Q: What does optB86b-vdW give for Bi$_4$SnTe$_4$ (P$\bar{3}$m1)?
A: The conventional cell volume (9 atoms) is 308.1 Å³.

Task: estimate the r2SCAN+rVV10 result for C$_{13}$H$_{16}$Cl$_3$NO$_7$ (P$\bar{1}$).
Answer: conventional cell volume (Z = 2) 799.2 Å³

Task: estimate the r2SCAN+rVV10 result for CuF (F-43m).
Answer: conventional cell volume 107.4 Å³ and number of atoms in the cell 8

Task: estimate the PBEsol result for LiHfSe$_2$ (P$\bar{3}$m1).
Answer: conventional cell volume 76.29 Å³, number of atoms in the cell 4 and volume per atom 19.07 Å³

Q: What does PBE+D3(BJ) give for Zn$_2$BiBr (R3m)?
A: The conventional cell volume (hexagonal axes) is 365.4 Å³ and the number of formula units Z is 3.

Q: What does r2SCAN-L give for Y3GeC (Pm-3m)?
A: The conventional cell volume is 110.6 Å³ and the number of formula units Z is 1.

Task: estimate the LDA result for ordered Mg$_{0.2}$Cd$_{0.4}$Hg$_{0.4}$S (R3m).
Answer: conventional cell volume (hexagonal axes) 724.3 Å³, number of atoms in the cell 30 and volume per atom 24.14 Å³

Q: What does r2SCAN give for CaLaPt5Ge2 (P4/mmm)?
A: The conventional cell volume (9 atoms) is 168.6 Å³ and the volume per atom is 18.73 Å³.

Task: estimate the MS0 result for YRu4Si6 (I-42m).
Answer: conventional cell volume (Z = 2) 352.0 Å³ and volume per atom 16.00 Å³

Task: estimate the r2SCAN result for SrLaAuZn (F$\bar{4}$3m).
Answer: conventional cell volume (16 atoms) 434.6 Å³

Task: estimate the r2SCAN result for BaMg$_3$In$_3$ (Pmmn).
Answer: conventional cell volume 383.0 Å³ and number of formula units Z 2

Q: What does PET-OMat-S (machine-learned potential) give for Ta$_2$TiC$_3$ (P$\bar{3}$m1)?
A: The conventional cell volume is 65.49 Å³, the number of formula units Z is 1 and the volume per atom is 10.92 Å³.

Q: What does r2SCAN+rVV10 give for Na2TiV2O8 (C2/m)?
A: The conventional cell volume (Z = 2) is 302.9 Å³ and the volume per atom is 11.65 Å³.

Task: estimate the r2SCAN result for WMo2N3 (P-3m1).
Answer: conventional cell volume 120.6 Å³ and number of atoms in the cell 12

Q: What does LDA give for wurtzite zinc telluride?
A: The conventional cell volume (Z = 2) is 106.6 Å³.

Task: estimate the r2SCAN result for rhombohedral BFO.
Answer: conventional cell volume (hexagonal axes, 30 atoms) 373.4 Å³

Task: estimate the r2SCAN result for Sr12CaAu7 (R-3).
Answer: conventional cell volume (hexagonal axes, 60 atoms) 2413 Å³

Q: What does PBEsol give for W$_2$Al$_3$ (I4/mmm)?
A: The conventional cell volume is 152.2 Å³, the number of formula units Z is 2 and the volume per atom is 15.22 Å³.

Q: What does r2SCAN give for AlGaPBi (Cc)?
A: The conventional cell volume (Z = 4) is 407.5 Å³.

Task: estimate the r2SCAN result for Ba8V15TcO40(SeO3)8 (Pm).
Answer: conventional cell volume (Z = 1) 1365 Å³

Q: What does r2SCAN give for NdPtSb (P6$_3$mc)?
A: The conventional cell volume (6 atoms) is 146.4 Å³.

Task: estimate the HSE06 result for dibarium trisilicate (C2/m).
Answer: conventional cell volume (26 atoms) 353.8 Å³

Task: estimate the PBEsol result for CaVS3 (Pnma).
Answer: conventional cell volume 363.5 Å³ and number of atoms in the cell 20

Q: What does revTPSS give for BaMgF4 (Cmc21)?
A: The conventional cell volume (Z = 4) is 354.5 Å³.

Task: estimate the r2SCAN+SOC result for Ru3CuAl4 (P4/mmm).
Answer: conventional cell volume 105.5 Å³, number of atoms in the cell 8 and volume per atom 13.18 Å³

Q: What does PBEsol give for Ir$_3$RhCu (Cm)?
A: The conventional cell volume (Z = 2) is 134.7 Å³ and the volume per atom is 13.47 Å³.

Q: What does r2SCAN+rVV10 give for bismuth oxyselenide (I4/mmm)?
A: The conventional cell volume (10 atoms) is 183.4 Å³.

Task: estimate the r2SCAN result for LaGdO$_2$ (R$\bar{3}$m).
Answer: conventional cell volume (hexagonal axes, Z = 3) 191.3 Å³

Task: estimate the r2SCAN result for Ca$_3$Al$_4$Zn$_2$ (P$\bar{6}$2m).
Answer: conventional cell volume (9 atoms) 194.5 Å³

Task: estimate the LC-ωPBE result for LiPbIrH$_6$ (F$\bar{4}$3m).
Answer: conventional cell volume 383.1 Å³ and number of formula units Z 4

Task: estimate the r2SCAN+rVV10 result for In$_3$AlSe$_4$ (I$\bar{4}$2m).
Answer: conventional cell volume 423.5 Å³ and number of formula units Z 2

Task: estimate the PBEsol result for Sb$_3$Al$_2$N$_3$P$_2$ (Cm).
Answer: conventional cell volume (20 atoms) 383.2 Å³ and volume per atom 19.16 Å³